Computed values

optB88-vdW run on Au2InSn (No. 166) (remark: doubtful: it includes the strain energy of another functional's geometry) finished: ΔE (vs. Pmmn phase) = 48.06 meV/atom